Calculated properties

At the r²SCAN+rVV10 level, Rb3Sc2HfTe6 (space group C2/m) shows a rubidium 4p occupation number per atom of 6.0, a Rb 4p-band center vs. E$_F$ (occupied states) of -13.02 eV, a scandium 3d occupation number per atom of 1.7, a Sc 3d-band center vs. E$_F$ (occupied states) of -3.14 eV, a hafnium 5d occupation number per atom of 2.8 and a tellurium 5s occupation number per atom of 1.8.
At the r²SCAN+U level, MoO$_5$P (space group Cc) shows a vibrational Helmholtz energy A$_{vib}$ at 50 K of 91 meV/atom, a vibrational Helmholtz energy A$_{vib}$ at 100 K of 90 meV/atom, a vibrational Helmholtz energy A$_{vib}$ at 200 K of 83 meV/atom, a vibrational Helmholtz energy A$_{vib}$ at 298 K of 70 meV/atom, a vibrational Helmholtz energy A$_{vib}$ at 600 K of -3 meV/atom and a vibrational Helmholtz energy A$_{vib}$ at 1000 K of -150 meV/atom.
According to r2SCAN, AuPd$_2$Y$_5$ (space group I4/mcm) has a number of interstitial electrons per formula unit of 0.14.
At the r²SCAN with HSE06 band edges level, the $\mathrm{Eu_{La}}$ defect in Ag$_5$LaBa$_2$S$_6$ (space group C2/m) (under the most favorable growth conditions for the defect) shows a defect formation energy at the valence band maximum (q = 0) of 0.43 eV and a defect formation energy at the valence band maximum (q = -1) of 0.98 eV.
At the HSEsol level, MnCrAs$_2$ (space group Pmn2$_1$) (+0.5% biaxial strain parallel to (100)) (remark: doubtful: it relaxed to a cell whose proportions differ from the given one's by over 8%) shows a D(E) averaged from about 0.2 eV below to about 0.2 eV above E$_F$ of 0.241 states/eV per atom, a spin polarization near E$_F$ of 76.98 %, a maximum spin magnetic moment on a single atom of 4.091 μB, an E(ε) − E(0) of 0.449 meV/atom and a mean in-plane stress σ$_∥$ (positive = tensile) of 0.839 GPa.
At the r²SCAN+U level, CoMgF$_4$ (space group I4$_1$md) shows an average volume of magnesium atoms by Bader partitioning of 4.5 Å^3, an average volume of cobalt atoms by Bader partitioning of 9.2 Å^3 and an average volume of fluorine atoms by Bader partitioning of 13.5 Å^3.
According to r²SCAN+SOC, p-type carriers in GaNaH$_3$BP$_2$O$_{10}$ (space group C2/c) (remark: The holes are so heavy that they may hop rather than move in bands, which the calculation assumes) has a maximum power factor divided by relaxation time at 600 K of 11 ×10¹⁰ W/(m K² s) and a maximum power factor divided by relaxation time at 900 K of 11 ×10¹⁰ W/(m K² s).
At the HSE06+SOC level, negative charge carriers (e⁻) in SnPdSe$_3$ (space group C2/m) shows a peak τ-scaled power factor σS²/τ at 600 K under the constraint abs(S) ≥ 100 μV K⁻¹ of 17 ×10¹⁰ W/(m K² s).
At the r²SCAN+U level, Y2MnCrO6 (space group P21/c) shows a main component V$_{zz}$ of the EFG tensor at Y of -7.15 ×10²¹ V/m², an Y quadrupolar asymmetry parameter η$_Q$ of 0.29, a main component V$_{zz}$ of the EFG tensor at Mn of -1.91 ×10²¹ V/m², a Mn quadrupolar asymmetry parameter η$_Q$ of 0.56, an absolute value of eQV_zz/h at the manganese nucleus of 15.3 MHz and a highest nuclear quadrupole resonance frequency of manganese of 4.34 MHz.
According to r²SCAN+SOC, holes in Y2GeO5 (space group C2/c) has a thermopower S with 1e+18 carriers/cm³ at 600 K of 741 μV/K, a thermopower S with 1e+19 carriers/cm³ at 600 K of 543 μV/K, a thermopower S with 1e+20 carriers/cm³ at 600 K of 344 μV/K and a thermopower S with 1e+21 carriers/cm³ at 600 K of 137 μV/K.
According to r2SCAN, monoclinic K3TmSc2S6 (space group C2/m, monoclinic) has a main component V$_{zz}$ of the EFG tensor at Sc of 0.50 ×10²¹ V/m², a Sc quadrupolar asymmetry parameter η$_Q$ of 0.02, an absolute value of eQV_zz/h at the scandium nucleus of 2.68 MHz and a highest nuclear quadrupole resonance frequency of scandium of 0.574 MHz.
According to r²SCAN+SOC, p-type carriers in In$_7$Pt$_3$ (space group Im$\bar{3}$m) (remark: The undoped crystal's own electrons and holes change the coefficient by 10 μV/K or more up to 10²¹ per cm³ at 300 K, up to 10²¹ at 600 K and up to 10²¹ at 900 K, and the second set's often at heavier doping and lower temperature too. Those values, of which some even have their sign reversed, hang on the overlap, and on giving electrons and holes the same relaxation time. HSE06 gives these bands no gap) has a maximum power factor divided by relaxation time at 300 K of 0.0092 ×10¹⁰ W/(m K² s).
At the r2SCAN level, AlCuTeS (space group I2$_1$2$_1$2$_1$) (temp. 300 K) shows a frequency ω at which the normalized cumulative κ$_L$ reaches 50% of 36 1/cm and a frequency ω at which the normalized cumulative κ$_L$ reaches 90% of 55 1/cm.
At the r2SCAN level, Ag$_2$PtMg$_4$ (space group R$\bar{3}$m) shows a CIELAB lightness of 88, an a* value of -1, a color parameter b* of 3 and a chroma in the CIE L*a*b* colour space of 3.
At the r²SCAN+U level, Ba3NiRu2O9 (space group P63/mmc) shows an energy above the hull (EAH) of 0.0 meV/atom and a ρ of 6.68 g/cc.
According to PBEsol, AlHgRbF$_6$ (space group P312) (in the RbHgGaF$_6$ lattice) has a wavenumber of the lowest-lying optical phonon at the Brillouin zone centre (negative if imaginary) of 59.01 1/cm.